When NaLiSiAs2 (C2/m) is calculated with DFT (r2SCAN), the unit cell volume is 425.4 Å³, the number of formula units Z is 4 and the volume per atom is 21.27 Å³.

When Hf2SSe3 (P3m1) is calculated with rev-vdW-DF2, the cell volume V is 146.3 Å³ and the number of formula units Z is 1.

We ran r2SCAN+rVV10 on Sr2SeS (Fd-3m, cubic) and found that its unit-cell volume (64 atoms) is 1841 Å³.

We ran vdW-DF3-opt1 on HfWTi2C4 (R3m, rhombohedral) and found that its cell volume V (hexagonal axes, Z = 3) is 254.9 Å³.

We ran revTPSS on L12 Ag3In and found that its volume of the unit cell is 70.83 Å³, its number of atoms in the cell is 4 and its volume per atom is 17.71 Å³.

When W3Ge (Pm-3n, cubic) is calculated with hybrid DFT (HSE06), the unit cell volume is 121.4 Å³, the number of formula units Z is 2 and the volume per atom is 15.17 Å³.

We ran PET-OMAD-S (machine-learned potential) on AuZn2 (I4/mmm) and found that its volume of the conventional unit cell is 89.36 Å³ and its number of atoms in the cell is 6.

When PtSnO4 (I41md) is calculated with DFT (r2SCAN), the cell volume is 275.8 Å³ and the number of atoms in the cell is 24.

We ran DFT (r2SCAN) on Sc3YAlN5 (R3m, rhombohedral) and found that its unit cell volume (hexagonal axes, 30 atoms) is 341.7 Å³.

When TiSn3O8 (Immm, orthorhombic) is calculated with rigid-ion Morse (force field), the volume of the conventional unit cell (24 atoms) is 278.2 Å³ and the volume per atom is 11.59 Å³.

When Sr2LaTaO6 (C2/m) is calculated with DFT (r2SCAN), the conventional cell volume is 304.3 Å³ and the number of atoms in the cell is 20.

When V2MoO8 (P2, monoclinic) is calculated with LAK, the volume of the unit cell is 145.8 Å³ and the number of atoms in the cell is 11.

We ran DFT-PBEsol on RaBi2O6 (P-31m, trigonal) and found that its unit cell volume (9 atoms) is 162.0 Å³.

We ran DFT-PBEsol on Fe3Co3Pd4 (P3m1, trigonal) and found that its unit cell volume (Z = 1) is 125.9 Å³.

We ran DFT (r2SCAN) on B1 barium telluride and found that its conventional cell volume is 354.3 Å³, its number of atoms in the cell is 8 and its volume per atom is 44.29 Å³.

When FePtZnCu (I-4m2, tetragonal) is calculated with DFT-PBEsol, the conventional cell volume is 102.8 Å³ and the number of formula units Z is 2.

When rhombohedral double perovskite Ba2BiSbO6 is calculated with MACE-MPA-0 (machine-learned potential), the volume of the conventional unit cell (hexagonal axes) is 489.5 Å³ and the number of atoms in the cell is 30.

When Ti3Pd4In2 (P-3m1) is calculated with DFT-PBEsol, the unit cell volume is 145.0 Å³ and the number of formula units Z is 1.

When MgTiRhIn (F-43m, cubic) is calculated with DFT (r2SCAN), the cell volume (16 atoms) is 265.6 Å³ and the volume per atom is 16.60 Å³.

We ran DFT-PBEsol on Ba2MgN2 (I4/mmm, tetragonal) and found that its unit cell volume is 231.4 Å³, its number of formula units Z is 2 and its volume per atom is 23.14 Å³.

When Au2Cu3NiIn2 (Amm2, orthorhombic) is calculated with hybrid DFT (HSE06), the cell volume V (Z = 2) is 248.4 Å³.

When Nb4RhPt3 (P4/mmm, tetragonal) is calculated with DFT (r2SCAN), the unit cell volume is 128.2 Å³ and the number of atoms in the cell is 8.

We ran DFT-PBE on PdAu2In3 (R3m) and found that its volume of the conventional unit cell (hexagonal axes, 18 atoms) is 415.0 Å³.

When CoNiAuCuN (Pmmm, orthorhombic) is calculated with SevenNet-0 (machine-learned potential), the cell volume (Z = 1) is 58.18 Å³ and the volume per atom is 11.64 Å³.

We ran DFT-PBEsol on Li4Ba4Bi3Sb (I4mm, tetragonal) and found that its unit cell volume (24 atoms) is 744.5 Å³.

When SrCdIn4 (Cmcm) is calculated with DFT (r2SCAN), the unit cell volume (24 atoms) is 657.8 Å³.

We ran DFT-PBEsol on Na2Hg2TeSe (C2/m) and found that its unit cell volume is 704.3 Å³, its number of formula units Z is 4 and its volume per atom is 29.35 Å³.

We ran N12 on Zr2Ag3Ge (Pmm2, orthorhombic) and found that its cell volume V (6 atoms) is 108.6 Å³.

We ran BEEF-vdW on PbSnO3 (R3c) and found that its conventional cell volume (hexagonal axes) is 429.5 Å³ and its number of formula units Z is 6.

We ran DFT-PBEsol on Ta2NbW3 (Cmmm, orthorhombic) and found that its unit cell volume is 395.7 Å³ and its number of atoms in the cell is 24.

When Be13C5N2 (Cm, monoclinic) is calculated with DFT (r2SCAN), the conventional cell volume is 280.0 Å³ and the number of formula units Z is 2.

When LiSeO2F (P21/m, monoclinic) is calculated with DFT (r2SCAN), the volume of the unit cell is 136.5 Å³, the number of atoms in the cell is 10 and the volume per atom is 13.65 Å³.